Task: estimate the TASK result for ScAl2Ga2N5 [Imm2] (Imm2-ordered, unlike-pair fraction 40%).
Answer: theoretical band gap 3.82 eV

Task: estimate the hybrid DFT (HSE06) result for CuC10N2H8Br4 [P-1].
Answer: theoretical band gap 2.82 eV

Task: estimate the mBJ result for ReSTe [F-43m] (+3% biaxial strain in (111), no Poisson relaxation).
Answer: theoretical band gap 0.00 eV

Task: estimate the hybrid DFT (HSE06) result for K6NiBr8 [Fm-3m].
Answer: theoretical band gap 3.94 eV

Q: What does WC give for W3Rh [Pm-3n]?
A: The theoretical band gap is 0.00 eV.

Q: What does hybrid DFT (HSE06) give for Ba2AgAs3 [Fmmm]?
A: The theoretical band gap is 0.00 eV.

Q: What does hybrid DFT (HSE06) give for K5Li2PrF10 [Pnma] (remark: 4f levels left out)?
A: The theoretical band gap is 8.81 eV.

Task: estimate the hybrid DFT (HSE06) result for Pb2Mg2SeSTe2 [Pm].
Answer: theoretical band gap 1.21 eV

When TiO2 (phase not stated) is measured, the band gap is 3.03 eV (300 K).
Q: What does B3LYP give for TiO2 [C2/m]?
A: The theoretical band gap is 4.51 eV.

Task: estimate the hybrid DFT (HSE06) result for BaAg2BiF8 [Pmn21].
Answer: theoretical band gap 0.00 eV

Task: estimate the hybrid DFT (HSE06) result for TlCu(SO4)2 [P-3].
Answer: theoretical band gap 1.26 eV

Task: estimate the evGW@r2SCAN result for Ge4Se3Te [Pm] (+1.6% uniaxial strain along [010]).
Answer: theoretical band gap 1.03 eV